Computed values

| formula | symmetry | system | method | remark | conduction-band effective mass [m0] | experiment |
|---|---|---|---|---|---|---|
| SrAu$_{2}$GeS$_{2}$Se$_{2}$ | C2 | - | r²SCAN+rVV10 | - | 0.31 | - |
| Y$_{3}$Sc$_{2}$InN$_{6}$ | C2/m | - | DFT (r2SCAN) | doubtful | 0.35 | - |
| Ba4YNp3O12 | C2/m | - | DFT (r2SCAN) | - | 23.00 | - |
| BaCeCuS$_{3}$ | Cmcm | - | r²SCAN+rVV10 | - | 0.68 | - |
| ZnHfN$_{2}$ | R$\bar{3}$m | - | DFT (r2SCAN) | - | 0.56 | - |
| high quartz (SiO$_{2}$) | - | +1.6% uniaxial deformation along [0001] | DFT-LDA | - | 0.53 | SiO2 (amorphous): electron mass = 0.5 m_e (film, tunnelling effective mass, thermally grown thin oxide, Fowler-Nordheim tunnelling) |
| Sr$_{2}$YCu$_{2}$CoO$_{7}$ | Fmmm | - | r²SCAN+U | - | 1.00 | - |
| Ca3HfGeO7 | I4mm | - | SCAN | - | 0.53 | - |